r²SCAN run on Mo9Si [C2/m, monoclinic] finished: energy above competing phases = 62 meV/atom, cohesive energy = 5.60 eV/atom, states at Fermi level = 0.45 per eV per atom